Computed values

* In4AlN3As2 (Cm): PBEsol density of states within about 0.2 eV of the Fermi level 0.090 states/eV per atom
* rhombohedral ordered MgSe<sub>0.5</sub>Te<sub>0.5</sub> (R-3m): r²SCAN volume 23.3 Å³/atom
* CrNiRuGa (F-43m): r²SCAN net moment 0.76 μB/atom
* double perovskite Ba<sub>2</sub>LuSbO<sub>6</sub>: an estimate of Ce³⁺'s light (r2SCAN+U ΔSCF and a learned potential's force constants, scaled to measurement) estimated energy of Ce³⁺'s 5d-4f emission 2.99 eV
* CoGeTe (Pbca): r²SCAN electrons per atom (filled shells, Co 3d) 8.0, band centre from the valence band top (filled shells, Co 3d) -1.58 eV, electrons per atom (filled shells, Ge 4s) 1.6, band centre from the valence band top (filled shells, Ge 4s) -8.13 eV, electrons per atom (filled shells, Ge 4p) 2.6, band centre from the valence band top (filled shells, Ge 4p) -3.28 eV
* monoclinic Cr<sub>2</sub>(PO<sub>4</sub>)I (P2<sub>1</sub>/c): r2SCAN+U electrons per atom (filled shells, Cr 3d) 4.4, band centre from the valence band top (filled shells, Cr 3d) -1.84 eV, electrons per atom (filled shells, P 3p) 1.0, band centre from the valence band top (filled shells, P 3p) -7.75 eV, electrons per atom (filled shells, O 2p) 5.1, band centre from the valence band top (filled shells, O 2p) -5.55 eV
* cubic Ba<sub>4</sub>GeP<sub>4</sub> (P-43n): r2SCAN+rVV10 energy above hull 0.0 meV/atom, cohesive energy 4.17 eV/atom, density 4.41 g/cm³
* Ti2Sn3S10 (P-3m1), on the lattice of Hf2Sn3S10: MACE-MPA-0+D3(BJ) (machine-learned potential) lowest optical phonon at the zone centre (negative if imaginary) -49.63 cm⁻¹
* trigonal PbMnWO<sub>6</sub> (P312): HSE06 net moment 0.33 μB/atom
* monoclinic TeSe<sub>3</sub>O<sub>9</sub> (Cc): r²SCAN electron mass (at 13° from a) 2.1 m_e, electron mass (at 13° from the normal to the ab plane) 3.1 m_e, electron mass (along b) 5.6 m_e
* orthorhombic V<sub>3</sub>CrFe<sub>2</sub> (Cmmm): r²SCAN log moment slope with log volume 2.95, hydrostatic bulk modulus 104 GPa
* CaY3Co (Pm-3m): r²SCAN density 3.95 g/cm³
* rhombohedral MgAl<sub>10</sub>O<sub>16</sub> (R3m): r²SCAN strongest Raman line 254 cm-1, strongest Raman line percent of area 11, strongest Raman line efficiency 3.0 ×10⁻⁹ per cm per sr, total Raman efficiency 28 ×10⁻⁹ per cm per sr, mean electronic permittivity 2.96
* monoclinic Ca<sub>4</sub>PtIn (C2/c): r²SCAN interband ε2 (3 eV) 3.4, interband ε2 (5 eV) 4.1
* Ba2Ag3GaAl4 (P-4m2): r²SCAN plasma frequency 4.27 eV, rms Fermi velocity 5.56 ×10⁵ m/s, resistivity times mean free path 15.8 ×10⁻¹⁶ Ω m², lowest plasma frequency 2.84 eV, highest plasma frequency 4.82 eV, resistivity times mean free path along best axis 12.4 ×10⁻¹⁶ Ω m²
* tetragonal Mg<sub>3</sub>Rh<sub>5</sub>B<sub>2</sub> (P4/mbm): r²SCAN states at the Fermi level per eV per atom of its element (Rh 4d) 0.37, states at the Fermi level per eV per atom of its element (B 2p) 0.15